First-principles data

crystal & space group & functional & result \\
\hline
monoclinic Ti$_4$CSb & C2/c & r²SCAN & total DOS at the Fermi energy calculated with SOC 0.68 per eV per atom \\
monoclinic MoTa & P2$_1$/m & r²SCAN & total DOS at the Fermi energy calculated with SOC 0.54 per eV per atom \\
hexagonal IrFe$_3$Ta$_2$ & P6$_3$/mmc & r²SCAN & total DOS at the Fermi energy calculated with SOC 0.83 per eV per atom; spin-orbit-corrected cohesive energy E$_{coh}$ 6.12 eV per atom \\
tetragonal SnTaZr & P4/nmm & r²SCAN & total DOS at the Fermi energy calculated with SOC 0.46 per eV per atom \\
hexagonal Au$_6$AgMg & P-6m2 & r²SCAN & total DOS at the Fermi energy calculated with SOC 0.32 per eV per atom \\
AgPtTe4 & P2/m & r²SCAN+rVV10 & total DOS at the Fermi energy calculated with SOC 0.43 per eV per atom \\
orthorhombic AuCuLa$_4$ & Pnma & r²SCAN & total DOS at the Fermi energy calculated with SOC 1.01 per eV per atom \\
orthorhombic Ir$_3$Ni & Pmmm & r²SCAN & total DOS at the Fermi energy calculated with SOC 0.98 per eV per atom; spin-orbit-corrected cohesive energy E$_{coh}$ 5.93 eV per atom \\
monoclinic Pu$_2$PaLi$_3$Te$_6$ & C2/m & r²SCAN+rVV10 & total DOS at the Fermi energy calculated with SOC 0.78 per eV per atom \\
Pd2SnSi & Pmn21 & r²SCAN & total DOS at the Fermi energy calculated with SOC 0.26 per eV per atom \\
monoclinic Sn$_3$IrGe & C2/m & r²SCAN & total DOS at the Fermi energy calculated with SOC 0.26 per eV per atom \\
tetragonal SnRhPt$_2$ & P4/mmm & r²SCAN & total DOS at the Fermi energy calculated with SOC 0.65 per eV per atom \\
cubic Co$_6$Hf$_3$Si$_2$ & Im-3m & r²SCAN & total DOS at the Fermi energy calculated with SOC 0.70 per eV per atom; spin-orbit-corrected cohesive energy E$_{coh}$ 5.52 eV per atom \\
hexagonal Ga$_3$IrMg$_2$ & P6$_3$/mmc & r²SCAN & total DOS at the Fermi energy calculated with SOC 0.33 per eV per atom \\
La6Sn2GeTe3 & C2/m & r²SCAN+rVV10 & total DOS at the Fermi energy calculated with SOC 0.15 per eV per atom \\
monoclinic Pt$_8$Ni$_2$Co & C2/m & r²SCAN & total DOS at the Fermi energy calculated with SOC 0.97 per eV per atom; spin-orbit-corrected cohesive energy E$_{coh}$ 5.08 eV per atom \\